Formula  Space group  Functional  Remark  Result
cubic BiFeSrSnO6  F-43m  CHGNet 0.3.0 (machine-learned potential)  not the ground state  unit-cell volume 553.9 Å³; number of formula units Z 4; volume per atom 13.85 Å³
Si8GeCSn6  Cm  AM05  -  cell volume 767.9 Å³; number of atoms in the cell 32
tetragonal Zn2Mg2Sr  I4/mmm  PET-MAD-S 1.6 (machine-learned potential)  -  cell volume (10 atoms) 238.8 Å³; volume per atom 23.88 Å³
cubic Ag3NaI4  P-43m  GFN1-xTB (tight binding)  -  volume of the conventional unit cell (Z = 1) 295.3 Å³
Mo2W2PdPt7  Pmm2  PBEsol  -  volume of the unit cell 178.5 Å³; number of atoms in the cell 12; volume per atom 14.87 Å³
orthorhombic Ta2CuO6  Immm  r2SCAN+U  -  volume of the unit cell (Z = 4) 426.2 Å³
tetragonal Al4Nb2Y  I4/mmm  r2SCAN  -  cell volume (14 atoms) 259.5 Å³
CaC2-type YC2  -  r2SCAN-L  -  volume of the conventional unit cell 82.82 Å³; number of formula units Z 2
trigonal Al8P4As3Sb  P3m1  r2SCAN  -  conventional cell volume 358.7 Å³; number of formula units Z 1
tetragonal La3Si2  P4/mbm  BEEF-vdW  -  conventional cell volume 279.9 Å³; number of formula units Z 2; volume per atom 27.99 Å³
trigonal Sn3VS7Se  P3m1  rVV10  -  volume of the unit cell 272.3 Å³; number of atoms in the cell 12; volume per atom 22.69 Å³
HfTiWN3  P3m1  PBEsol  -  volume of the conventional unit cell (6 atoms) 61.15 Å³
rhombohedral AuIr2LiO6  R3  MACE-MPA-0 (machine-learned potential)  -  conventional cell volume (hexagonal axes, Z = 3) 331.5 Å³; volume per atom 11.05 Å³
hexagonal RuBa2Ge3  P-62m  r2SCAN+rVV10  -  unit cell volume (Z = 1) 156.4 Å³
Ru  Fm-3m  GFN1-xTB (tight binding)  -  conventional cell volume 56.19 Å³; number of atoms in the cell 4; volume per atom 14.05 Å³
rock salt LaN  Fm-3m  revPBE+D3  -  volume of the conventional unit cell (8 atoms) 145.7 Å³